Simulation summary

1. HNTh (space group No. 166): r²SCAN+rVV10 cell volume V (hexagonal axes) 271.6 Å³, number of formula units Z 6
2. C4H4N6S2 (space group No. 15): r²SCAN+rVV10 unit cell volume (64 atoms) 718.7 Å³, volume per atom 11.23 Å³
3. Cl6GePb2 (space group No. 157): r²SCAN+rVV10 cell volume 226.3 Å³, number of atoms in the cell 9
4. Pb4V2O4(Se2O5)(SeO3)4 (space group Fdd2): r²SCANh unit cell volume 4023 Å³, number of atoms in the cell 264, volume per atom 15.24 Å³
5. CaSnSr (space group No. 62): PET-MAD-S 1.6 (machine-learned potential) unit cell volume (12 atoms) 420.6 Å³
6. I4MnRb2 (space group No. 11): r²SCAN+rVV10 cell volume V 605.4 Å³, number of formula units Z 2, volume per atom 43.24 Å³
7. H4HfS4Zr (space group No. 12): r²SCAN+D3(BJ) (remark: doubtful) volume of the unit cell 383.4 Å³, number of atoms in the cell 20
8. HfSe3TaTe (space group No. 156): LDA unit-cell volume 136.6 Å³, number of atoms in the cell 6
9. Ca2MgPt3 (space group No. 166): r2SCAN unit-cell volume (hexagonal axes) 343.3 Å³, number of atoms in the cell 18
10. LiPr2RhO6 (space group P21/c): r2SCAN unit cell volume (20 atoms) 240.6 Å³
11. GeSiV (space group No. 107): PET-MAD-S 1.6 (machine-learned potential) unit cell volume 79.90 Å³, number of atoms in the cell 6
12. AgP2 (space group No. 14): PBEsol conventional cell volume (Z = 4) 219.1 Å³
13. MgPbSe2 (space group No. 156): LDA cell volume (Z = 1) 122.5 Å³
14. SrSnS2 (space group Pm): vdW-DF-cx unit cell volume (4 atoms) 103.3 Å³, volume per atom 25.83 Å³
15. fluorite-type H2La: r2SCAN volume of the unit cell (12 atoms) 181.2 Å³
16. Cl4Lu2S (space group No. 15): r2SCAN conventional cell volume 932.4 Å³, number of atoms in the cell 28